First-principles data

| Compound | Symmetry | Case | Functional | Remark | Result |
|---|---|---|---|---|---|
| WSeS/SbI3 bilayer | - | - | r²SCAN+rVV10 with HSE06 band edges | this method failed a lab check: barrier for holes | barrier height for holes going from the bottom layer to the top layer -0.548 eV |
| V6CrSi | Pm-3 | - | r2SCAN meta-GGA | - | shear modulus of elasticity 103 GPa; elastic modulus (E) 262 GPa |
| ScTeCl | - | free-standing 2D crystal | DFT-LDA | doubtful | ionization potential (IP) 5.48 eV |
| CoAu3Al6 | P3m1 | - | r2SCAN meta-GGA | - | ωp 4.68 eV; root-mean-square Fermi velocity 8.79 ×10⁵ m/s; resistivity–mean free path product (ρλ) 20.2 ×10⁻¹⁶ Ω m²; minimum unscreened plasma frequency 2.79 eV; ħω_p (max) 5.38 eV; product of resistivity and electron mean free path along the most favourable axis 15.3 ×10⁻¹⁶ Ω m² |
| HfZrGe2O8 | I-4m2 | - | DFT-LDA | - | mean electronic dielectric constant ε∞ 4.396; direction-averaged n(0) 2.097; birefringence Δn (ne − no) 0.102 |
| In3Al2As3Sb2 | R3m | - | HISS | - | calculated minimum direct band gap 0.496 eV |
| CaIr2P2 | P3_221 | - | r2SCAN meta-GGA | - | shear modulus of elasticity 54.6 GPa; elastic modulus (E) 146 GPa; Poisson ratio (ν) 0.34; volumetric mass density 9.06 g/cc; incompressibility K 148 GPa; universal elastic anisotropy (AU) 0.38 |
| In2B3N5 | I-4m2 | - | DFT (PBEsol) | - | lowest optical-branch frequency at the BZ center (negative for an imaginary mode) 40.76 cm^-1 |
| La2Th2CN3 | R-3m | - | r2SCAN meta-GGA | - | bulk modulus 148 GPa |
| Nb11W5 | Pm-3m | - | r2SCAN meta-GGA | - | shear modulus of elasticity 40.8 GPa; elastic modulus (E) 115 GPa; Poisson ratio (ν) 0.41; volumetric mass density 11.7 g/cc; incompressibility K 214 GPa; universal elastic anisotropy (AU) 1.3 |
| Y3FeSe | P2_1/m | - | r2SCAN meta-GGA | - | site-averaged Fe spin moment ms in atom-centred spheres 2.53 Bohr magnetons |
| CaMgIn | Pnma | - | r2SCAN meta-GGA | metallic, and in good metals electrons carry most of the heat | K/G 1.97; longitudinal speed of sound 4.17 km s⁻¹; S-wave velocity VS 2.29 km s⁻¹; mean acoustic wave velocity 2.55 km s⁻¹; Debye temperature TD 252 K; κ_min 0.53 W/mK |
| ScRhFeCd | I-4m2 | - | r2SCAN meta-GGA | doubtful: it relaxed to a cell whose proportions differ from the given one's by over 8% | near-Fermi-level density of states (DOS, window half-width ≈ 0.4 eV) 0.514 states/eV per atom; near-EF spin polarization -22.66 %; largest local spin magnetic moment μ_spin 2.892 Bohr magnetons |
| SrAl2Ge2 | P-3m1 | - | r2SCAN meta-GGA | - | Vzz(Sr) -1.20 ×10²¹ V/m²; EFG asymmetry parameter η at the Sr site 0.00; magnitude of e²qQ/h at the Sr site 8.82 MHz; position of the highest-frequency peak in the strontium NQR spectrum 1.47 MHz; Vzz(Al) 0.16 ×10²¹ V/m²; EFG asymmetry parameter η at the Al site 0.00 |
| BaAg6Si2 | P4/mmm | - | r2SCAN meta-GGA | - | absorptive part of the interband relative permittivity at 3 eV 7.9; absorptive part of the interband relative permittivity at 5 eV 4.9 |
| KSnH | P2_1/m | - | r2SCAN meta-GGA | - | calculated minimum direct band gap 0.675 eV |